PBEsol run on orthorhombic TaW3Si8 (Cmmm, No. 65) finished: formation energy = -0.46 eV/atom
r²SCAN+rVV10 run on amorphous Si82Y18 oxide (remark: a learned potential made the glass) finished: mean Born charge (O) = -1.73 e, mean Born charge (Si) = 3.27 e, mean Born charge (Y) = 3.50 e
r2SCAN run on Nb2B3 (Cmcm) finished: phonon energy below which half of the resistivity at 77 K lies = 26 meV
LDA run on Cd3MgSTe3 (R3m) finished: volume = 31.0 Å³/atom
r2SCAN run on orthorhombic In3La4Si (Pmm2, No. 25) finished: magnetic moment = 0.00 μB/atom
PBEsol run on monoclinic Al2GaIn5N4As4 (Pm, No. 6), cell parameters taken from In5GaAl2N4P4 finished: calculated band gap = 0.00 eV
r²SCAN with HSE06 band edges run on tetragonal Cu2BaO2 (I41/amd, No. 141), nitrogen replacing oxygen finished: unpaired electrons (charge 0) = 1, unpaired electrons (charge -1) = 0.00
r2SCAN run on rhombohedral Zn3AgY4 (R-3m, No. 166) (remark: metallic, and in good metals electrons carry most of the heat) finished: bulk over shear modulus = 1.95, longitudinal sound speed = 4.35 km/s, transverse sound speed = 2.40 km/s, mean sound speed = 2.67 km/s, Debye temperature = 280 K, minimum lattice thermal conductivity = 0.63 W/(m K)
HSE06 run on Mg2ZnMoN4 (I-42m), (112) surface, ending in N over Mg2ZnMo, from the bulk band edges finished: surface electron affinity = 4.43 eV
r2SCAN run on tetragonal AuPd12Fe3 (P4/mmm, No. 123) finished: sizes of spin moments (with spin-orbit coupling, Fe) = 3.55 μB, net spin moment (with spin-orbit coupling) = 13.77 μB per formula unit
r²SCAN with HSE06 band edges run on niocalite NbCa7Si4O17F, fluorine monovacancy, under the most favorable growth conditions for the defect finished: formation energy with Fermi level at valence band top (charge +1) = -2.75 eV, formation energy with Fermi level at valence band top (charge 0) = 1.75 eV
r²SCAN+rVV10 run on monoclinic TiK2I2Br4 (C2/m, No. 12) finished: field gradient Vzz (Br) = 16.9 ×10²¹ V/m², field gradient's asymmetry (Br) = 0.17, quadrupole coupling size (Br) = 126 MHz, highest NQR line (Br) = 63.5 MHz
r²SCAN+U+rVV10 run on cubic Cr3NaCs4Br12 (Im-3m, No. 229) finished: electrons per atom (filled shells, Cs 5p) = 6.0, band centre from the Fermi level (filled shells, Cs 5p) = -7.77 eV, electrons per atom (filled shells, Cr 3d) = 4.6, band centre from the Fermi level (filled shells, Cr 3d) = -2.59 eV, electrons per atom (filled shells, Br 4p) = 5.6, band centre from the Fermi level (filled shells, Br 4p) = -2.78 eV
r²SCAN with HSE06 band edges run on orthorhombic ScBiO4 (Cmmm, No. 65), hydrogen interstitial defect finished: transition level above valence band (+1/0) = 1.74 eV, transition level below conduction band (+1/0) = 0.01 eV
r²SCAN+rVV10 with HSE06 band edges run on orthorhombic LaTlGeSe4 (Pbca, No. 61), fluorine replacing selenium, 8c site (0.03, 0.69, 0.0), most favorable growth conditions for this defect finished: formation energy with Fermi level in mid gap = 1.42 eV
r2SCAN run on tetragonal Co2MgP2 (I4/mmm, No. 139), calcium replacing magnesium, on 1 of 5 sublattice sites finished: substitution energy = -1.11 eV
r2SCAN run on orthorhombic Cd2MgO3 (Cmc21, No. 36) finished: highest polar longitudinal frequency = 601 cm-1
r²SCAN+U, with Gd³⁺ and U = 5 eV run on rhombohedral CuGdO2 (R-3m, No. 166), U: 5, valence: 3 finished: position of the highest filled 4f level by r2SCAN+U = -6.1 eV, position of the lowest empty 4f level by r2SCAN+U = 5.7 eV
r²SCAN+rVV10 run on a-Hf-Lu-O-N (cation ratio Hf:Lu = 84:16, N/(N+O) = 0.5) (remark: a learned potential made the glass; this method failed its lab check; its conductivities tend to be low) finished: Allen-Feldman thermal conductivity (100 K) = 0.423 W/(m K), Allen-Feldman thermal conductivity (150 K) = 0.566 W/(m K), Allen-Feldman thermal conductivity (200 K) = 0.677 W/(m K), Allen-Feldman thermal conductivity (250 K) = 0.760 W/(m K), Allen-Feldman thermal conductivity (400 K) = 0.895 W/(m K), Allen-Feldman thermal conductivity (500 K) = 0.937 W/(m K)
r2SCAN run on orthorhombic Sn6CoSc2 (Cmmm, No. 65) finished: interband ε2 (0.5 eV) = 75, interband ε2 (0.75 eV) = 43, interband ε2 (1 eV) = 22, interband ε2 (1.25 eV) = 25, interband ε2 (1.5 eV) = 28, interband ε2 (2 eV) = 26
HSE06 run on orthorhombic copper(II) tantalate (Pmmm, No. 47) finished: calculated band gap = 3.22 eV [measured: CuTa2O6 (phase not stated): band gap = 2.4 eV]
r2SCAN run on trigonal AlCu6Y2 (P-3m1, No. 164) finished: interband ε2 (3 eV) = 7.0, interband ε2 (5 eV) = 6.1
r²SCAN+rVV10 run on monoclinic Bi2YSbTe6 (P21/m, No. 11) finished: magnetic moment = 0.00 μB/atom
r²SCAN with HSE06 band edges run on rhombohedral Pt2RbS3 (R-3m, No. 166), bromine replacing sulfur finished: zero phonon line (hole capture at charge 0) = 1.23 eV, relaxation energy (hole capture at charge 0) = 0.47 eV, mean phonon energy (hole capture at charge 0) = 23 meV, lower bound on the Huang Rhys factor (hole capture at charge 0) = 20.3, classical barrier to nonradiative capture (hole capture at charge 0) = 0.30 eV, emission peak if radiative (hole capture at charge 0) = 0.75 eV
r²SCAN+rVV10 run on monoclinic C6H14Cl2Na2O9S2 (C2/c, No. 15) finished: field gradient Vzz (Na) = -0.52 ×10²¹ V/m², field gradient's asymmetry (Na) = 0.05, quadrupole coupling size (Na) = 1.30 MHz, highest NQR line (Na) = 0.651 MHz, field gradient Vzz (S) = -1.81 ×10²¹ V/m², field gradient's asymmetry (S) = 0.43
r²SCAN+rVV10 run on monoclinic C12H14Br2SiZr (C2/c, No. 15) finished: mean Bader charge (Zr) = 2.11 e, mean Bader charge (Si) = 2.94 e, mean Bader charge (C) = -0.39 e, mean Bader charge (H) = 0.07 e, mean Bader charge (Br) = -0.64 e
r²SCAN+rVV10 run on monoclinic BiN2F3 (P21/m, No. 11) finished: field gradient Vzz (Bi) = -36.3 ×10²¹ V/m², field gradient's asymmetry (Bi) = 0.37, quadrupole coupling size (Bi) = 370 MHz, highest NQR line (Bi) = 61.0 MHz
r2SCAN run on monoclinic NpSc2K3S6 (C2/m, No. 12), 237Np Mössbauer resonance finished: isomer shift against NpAl2 (Np) = 21 mm/s
r2SCAN run on cubic CuMoHf2 (Fm-3m, No. 225) finished: shear modulus = 64.7 GPa, Young's modulus = 171 GPa, Poisson ratio = 0.32, density = 12.3 g/cm³, hydrostatic bulk modulus = 156 GPa, universal anisotropy index = 0.14
r2SCAN run on triclinic GaCu2Pt4 (P1, No. 1) finished: states at the Fermi level = 0.40 per eV per atom
r2SCAN run on monoclinic ZnPt3Rh4 (C2/m, No. 12) finished: plasma frequency = 3.74 eV, rms Fermi velocity = 2.42 ×10⁵ m/s, resistivity times mean free path = 9.57 ×10⁻¹⁶ Ω m², lowest plasma frequency = 3.55 eV, highest plasma frequency = 3.87 eV, resistivity times mean free path along best axis = 9.06 ×10⁻¹⁶ Ω m²
r²SCAN+rVV10 run on monoclinic Np2KRb3Se6 (C2/m, No. 12), 237Np Mössbauer resonance finished: isomer shift against NpAl2 (Np) = 0.00 mm/s